DFT results

tetragonal Zn5Cu4 (No. 139), at 4 GPa
functional: r²SCAN
lowest optical phonon at the zone centre (negative if imaginary): 98.93 cm⁻¹

orthorhombic Sr2Au (No. 58)
functional: PBEsol
lowest optical phonon at the zone centre (negative if imaginary): 39.32 cm⁻¹

tetragonal ordered HgS0.8Te0.2 (No. 119)
functional: PBEsol
lowest optical phonon at the zone centre (negative if imaginary): 12.66 cm⁻¹

monoclinic CdGa2Se2Te2 (No. 5), on the lattice of MgGa2Se2Te2
functional: PBEsol
lowest optical phonon at the zone centre (negative if imaginary): 51.51 cm⁻¹

tetragonal Mo3Pt2Cu3 (No. 115)
functional: PET-OMat-S (machine-learned potential)
lowest optical phonon at the zone centre (negative if imaginary): 88.69 cm⁻¹

rhombohedral CuGeSbTe (No. 160), +2.4% shear strain between [0001] and [11-20]
functional: r²SCAN
lowest optical phonon at the zone centre (negative if imaginary): 42.37 cm⁻¹

1T-niobium ditelluride (No. 164)
functional: optB88-vdW
lowest optical phonon at the zone centre (negative if imaginary): 103.5 cm⁻¹

LaWO4 (Cmmm)
functional: r²SCAN
lowest optical phonon at the zone centre (negative if imaginary): -82.68 cm⁻¹